First-principles data

| Crystal | Symmetry | Case | Theory | Result |
|---|---|---|---|---|
| LaZnSi | P-6m2 | - | r2SCAN | volume 23 Å³ per atom |
| Cu4MgNb2Te8 | C222 | temperature: 600, bands: hse06, carriers: holes, doping: 19 | AMSET without the carriers' screening of phonons (r²SCAN's bands fitted to HSE06's, with spin-orbit coupling) | AMSET-calculated hole mobility μ_h at 600 K 42 cm² V⁻¹ s⁻¹; second-best-axis μ_p at 600 K computed with AMSET 41 cm² V⁻¹ s⁻¹; POP share of the total hole scattering rate at 600 K (pure crystal) 95 %; intrinsic hole–polar-phonon scattering rate at 600 K 48.8 per ps; μ_p from AMSET at 600 K and 10¹⁹ holes/cm³ 27 cm² V⁻¹ s⁻¹; AMSET electrical conductivity at 600 K for a hole concentration of 10¹⁹ cm⁻³ 43 S/cm |